PBEsol+DMFT predicts that IrNi5 in P-62m has an electronic heat capacity coefficient γ of 53.100 mJ/(mol K²). PBEsol+DMFT gives MoN in #194 an electronic heat capacity coefficient γ of 1.858 mJ/(mol K²). PBEsol+DMFT predicts that CoPt4 in I4/m has an electronic heat capacity coefficient γ of 57.90 mJ/(mol K²). PBEsol+DMFT gives LaCoAl(010) in #12 (4.4 Å thick layer) an electronic heat capacity coefficient γ of 6.291 mJ/(mol K²). PBEsol+DMFT predicts that MgTiZn2 in Fm-3m has an electronic heat capacity coefficient γ of 5.180 mJ/(mol K²). PBEsol+DMFT predicts that PdNi3(110) in #123 (7.3 Å thick layer) has an electronic heat capacity coefficient γ of 148.44 mJ/(mol K²). PBEsol+DMFT predicts that Sc3Co2Ga in P4/mmm (-2.4% uniaxial strain along [001]) has an electronic heat capacity coefficient γ of 17.658 mJ/(mol K²). PBEsol+DMFT predicts that A15 V3Pt in #223 has an electronic heat capacity coefficient γ of 18.904 mJ/(mol K²).